Calculated properties

r2SCAN+U+rVV10 gives triclinic Cd₁₃Cl₃₈LiTi₆ (P1) a density of 3.68 g/cc and an energy relative to the most stable decomposition products of 37 meV per atom.

r2SCAN+rVV10 gives monoclinic CrF₆Th (P2/c) a density of 5.65 g/cc, an energy relative to the most stable decomposition products of 55 meV per atom and a cohesive energy (E_coh) of 5.70 eV/atom.

r2SCAN+SOC predicts that Si2N (P42/mnm) has a density of states N(E) averaged over approximately EF ± 0.2 eV of 0.241 states/eV per atom.

r2SCAN meta-GGA predicts that tetragonal Fe₁₃SbY₆ (I4/mcm) has a V/N of 18.3 Å³ per atom.

r2SCAN meta-GGA gives tetragonal CHf₂N (P4/mmm) a density of 13.22 g/cc, a cohesive energy (E_coh) of 7.84 eV/atom and a density of states at the Fermi energy of 0.21 per eV per atom.

PW91 gives tetragonal C₂HfSi (P-4m2) (ε_biax = +1.5% in the (001) plane) an E_strained − E_unstrained of 4.573 meV per atom and an average in-plane normal stress (+ tensile, − compressive) of 3.559 GPa.

DFT-LDA gives calcite calcium carbonate (ε = +3% along [0001], all other strain components zero) (remark: doubtful) an effective mass of electrons of 1.79 m0.

LDA (VWN) gives A15 V3Sb (Pm-3n) (remark: doubtful) a density of states N(E) averaged over approximately EF ± 0.2 eV of 0.578 states/eV per atom.